First-principles data

When the cubic Laves phase lanthanum dialuminide(111) surface (space group Fd-3m, cubic) is calculated with RPBE, the adsorption energy of whole N2 in RPBE is -0.50 eV.
We ran RPBE on the (010) surface of La2Ni2Cu (space group Cmcm) and found that its adsorption energy of whole N2 in RPBE is -0.75 eV.